First-principles data

Within r2SCANh, orthorhombic LiInS2 is found to have a volume of the unit cell (16 atoms) of 365.0 Å³ and a volume per atom of 22.81 Å³.
Within PBEsol, D019 YAl3 (P63/mmc) is found to have a volume of the unit cell of 153.4 Å³ and a number of atoms in the cell of 8.
Within PBEsol+D3, Li2SnF6 (R3, rhombohedral) is found to have a volume of the unit cell (hexagonal axes) of 319.3 Å³ and a number of atoms in the cell of 27.
Within PBE, Hf2Sn2SeS7 (P1, triclinic) is found to have a volume of the unit cell of 256.5 Å³, a number of formula units Z of 1 and a volume per atom of 21.38 Å³.
CeAgVO5 (C2/c, monoclinic) was studied in r²SCAN, where its volume of the unit cell equals 531.5 Å³ and its number of atoms in the cell equals 32.
URuGa5 (P4/mmm, tetragonal) was studied in HSE06 (remark: not the ground state; doubtful), where its volume of the unit cell equals 127.4 Å³ and its number of formula units Z equals 1.
Ag2CdSnTe4 (I-42m) was studied in HSE06+D3, where its volume of the unit cell equals 514.6 Å³ and its number of formula units Z equals 2.
ordered RbH2Zn0.5Cd0.5OI3 (P1, triclinic) was studied in PBEsol, where its volume of the unit cell equals 465.8 Å³, its number of atoms in the cell equals 16 and its volume per atom equals 29.11 Å³.